Q: What does DFT-r2SCAN give for UCm$_{4}$O$_{10}$ [No. 87]?
A: The E$_{hull}$ is 0.0 meV/atom, the cohesive energy is 6.63 eV/atom, the density of states at the Fermi energy is 0.26 per eV per atom, the bare Sommerfeld coefficient is 0.75 ×10⁻⁴ k_B/K per atom, the density is 11.59 g cm⁻³ and the net magnetic moment is 26 μB per formula unit.

Task: estimate the PBEsol+DMFT result for RhCo$_{6}$Pt intermetallic [No. 123] ((100) plane strained biaxially by -4.5%).
Answer: linear specific heat coefficient γ 95.12 mJ/(mol K²)

Q: What does DFT-r2SCAN give for La3RhSi3 [C2/m]?
A: The E$_{hull}$ is 47 meV/atom, the cohesive energy is 5.33 eV/atom, the density of states at the Fermi energy is 0.45 per eV per atom, the bare Sommerfeld coefficient is 7.42 mJ/(mol K²) and the density is 6.04 g cm⁻³.

Q: What does DFT-r2SCAN give for V$_{4}$Ni$_{2}$N (vanadium nickel nitride) [No. 227]?
A: The E$_{hull}$ is 0.0 meV/atom, the cohesive energy is 5.30 eV/atom, the density of states at the Fermi energy is 0.63 per eV per atom, the bare Sommerfeld coefficient is 10.36 mJ/(mol K²) and the density is 7.10 g cm⁻³.